We ran r²SCAN+U on triclinic BaVO₃ [No. 1] and found that its NN V–O separation is 1.78 Å and its NN Ba–O separation is 2.77 Å.

When monoclinic CuNCO [No. 6] is calculated with RPA@r²SCAN (remark: doubtful: it includes the strain energy of another functional's geometry), the formation energy from the elements is 0.5 eV per atom.

When AlSb [P63/mmc] is calculated with PBEsol, the cell length a is 4.070 Å, the lattice parameter c is 6.421 Å, the mass density is 5.363 g/cm³, the mean nearest-neighbor separation is 2.846 Å, the shortest Sb nearest-neighbour distance is 2.846 Å and the longest center-to-vertex distance in the Sb coordination polyhedron is 2.846 Å. Measurements on AlSb (F-43m) find a density of 4218 kg/m³ (298 K).

We ran r2SCAN on tetragonal Rb₂Cu₂TiS₄ [No. 132] (at 300 K) and found that its 50% quantile of the κ_L-weighted phonon frequency distribution for a 100 nm grain size is 51 1/cm and its 90% quantile of the κ_L-weighted phonon frequency distribution for a 100 nm grain size is 121 1/cm.

When monoclinic Na₂Er₂B₂TeO₁₀ [No. 14] (at 300 K) is calculated with r2SCAN, the frequency ω at which the normalized cumulative κ_L reaches 50% is 57 1/cm and the frequency ω at which the normalized cumulative κ_L reaches 90% is 134 1/cm.

When orthorhombic BeGaB₃O₇ [No. 20] is calculated with HSE06, the formation energy from the elements is -2.4 eV per atom.

We ran MS1 on hexagonal Ti₄AuAsN₂ [No. 187] and found that its formation energy from the elements is -1.2 eV per atom.

When a (001) slab of tetragonal Na₂HgO₂ [No. 139] is calculated with r2SCAN, the γ_surf is 0.4 J/m^2.

We ran r2SCAN on a (010) slab of orthorhombic Ti₃SnN [No. 63] and found that its electron work function is 4.6 eV.

When CuGaS₂(110) (I-42d) with a K₃OI(110) (Pm-3m) overlayer is calculated with r²SCAN+rVV10 with HSE06 band edges, the valence-band edge of K₃OI above that of CuGaS₂ is 1.57 eV and the conduction-band edge of K₃OI above that of CuGaS₂ is 1.74 eV.

When perovskite SrCeO₃ is calculated with r2SCAN, the rate of change of the band gap with pressure is 14.9 meV/GPa, the computed volume deformation potential of the band gap a_V is -1.83 eV, the computed dE_g^dir/d ln V is -1.83 eV and the K is 123 GPa. In the lab, SrCeO3 (Pnma) shows a bulk modulus of 110 GPa (GdFeO3-type perovskite, isothermal, from high-pressure compression).

When tetragonal Sc₄Au₅In [No. 123] is calculated with r2SCAN, the V_zz(In) is -11.5 ×10²¹ V/m², the electric field gradient asymmetry η at the indium nucleus is 0.00, the In quadrupolar coupling magnitude is 215 MHz and the highest-frequency In NQR line is 35.8 MHz.

We ran r²SCAN+rVV10 with HSE06 band edges on Li substituting for Be (LiBe) in tetragonal Ag₂BeSnSe₄ [No. 82] (in the growth that favours it most) and found that its E_f(q = 0, E_F = E_VBM) is 0.96 eV and its E_f(q = -1, E_F = E_VBM) is 1.02 eV.

We ran isotropic Eliashberg theory in r²SCAN on monoclinic V₃N [No. 4] (spin-orbit: if heavy) and found that its r2SCAN-based isotropic Migdal–Eliashberg critical temperature corrected for spin-orbit interaction where applicable is 0.4 K.

When rhombohedral La₂CoZn₁₆ [No. 160] is calculated with r2SCAN, the zinc 3d occupation number per atom is 10 and the Zn 3d-band center vs. E_F (occupied states) is -7.56 eV.

We ran r2SCAN on orthorhombic Fe₆Co₅Ni [No. 71] and found that its density of states within about 0.4 eV of the Fermi energy is 0.619 states/eV per atom, its spin polarization P close to the Fermi level is -57.25 % and its largest atomic spin magnetic moment is 3.106 Bohr magnetons.

We ran HSE06 on rhombohedral MgAl₂SnO₆ [No. 146] and found that its high-frequency dielectric constant is 3.33, its index of refraction (n) is 1.83, its optical birefringence is 0.037, its below-bandgap Fresnel reflectance is 0.085 and its α_el is 10.1 Å³ per formula unit.

When trigonal Co₅Pd₄Ni [No. 156] (+2% uniaxial strain along [1-100]) is calculated with PBEsol, the computed electronic band gap is 0.0 eV.

We ran r²SCAN+rVV10 on Rb2KGeBr5 [Cmc21] and found that its rubidium 4p occupation number per atom is 6.0, its normalized first moment of the occupied Rb 4p projected density of states about the VBM is -10.48 eV, its potassium 3p occupation number per atom is 6.0, its normalized first moment of the occupied K 3p projected density of states about the VBM is -13.24 eV, its germanium 4s occupation number per atom is 1.9 and its normalized first moment of the occupied Ge 4s projected density of states about the VBM is -6.66 eV.

When a missing Se atom (VSe) in orthorhombic MgZnSe₂ [No. 31] (site 2a at 0 0.38 0.26) is calculated with DD-RSH-CAM, the transition level (+2/0) above E_v is 2.21 eV, the transition level (+2/0) below E_c is 1.56 eV, the acceptor ionization energy (0/-1) is 3.40 eV, the acceptor level (0/-1) below E_c is 0.38 eV, the double acceptor level (-1/-2) above E_v is 3.47 eV and the double acceptor level (-1/-2) below E_c is 0.31 eV.

When DyAl3Cl12 [P3112] is calculated with r²SCAN+rVV10 shifted to the HSE06 gap (remark: 4f levels left out), the energy at which direct absorption first reaches 1 per micrometre is 5.75 eV, the computed absorption onset energy minus bandgap is 0.04 eV, the energy at which direct absorption first reaches 10 per micrometre is 7.24 eV, the direct-transition absorption coefficient α(589 nm) is 0.00 per μm and the ideal solar cell efficiency for a 0.5 μm thick absorber with direct absorption only is 0.0 %.

When hexagonal K₃As₂Br₉ [No. 176] is calculated with r²SCAN+rVV10, the computed electronic band gap is 2.6 eV.

When Se3S2 [Cc] is calculated with r²SCAN+rVV10, the bulk elastic modulus is 7 GPa.

When CrSbTe3 [Pnma] is calculated with r²SCAN+rVV10, the V_zz(Cr) is -1.23 ×10²¹ V/m², the electric field gradient asymmetry η at the chromium nucleus is 0.84, the Cr quadrupolar coupling magnitude is 4.45 MHz, the highest-frequency Cr NQR line is 2.47 MHz, the V_zz(Sb) is -14.5 ×10²¹ V/m² and the electric field gradient asymmetry η at the antimony nucleus is 0.29.